First-principles data

Au3Zn with 2/8 substitution of Zn atoms by Ga by DFT (r2SCAN) → volume change on forming from the elements -1.90 %, heat of formation -0.129 eV/atom, energy above competing phases 0.011 eV/atom
CuSn with 2/10 substitution of Cu atoms by Co by DFT (r2SCAN) → volume change on forming from the elements -6.57 %, heat of formation -0.0328 eV/atom, energy above competing phases 0.011 eV/atom
Ni3Sn4 with In on 6 of 12 Sn sites by DFT (r2SCAN) → volume change on forming from the elements -10.76 %, heat of formation -0.2174 eV/atom, energy above competing phases 0.0224 eV/atom
Ni3Al with Pt substituted for 2 of the 15 Ni atoms and Sn for 2 of the 5 Al atoms by DFT (r2SCAN) → volume change on forming from the elements -9.95 %, heat of formation -0.369 eV/atom, energy above competing phases 0.020 eV/atom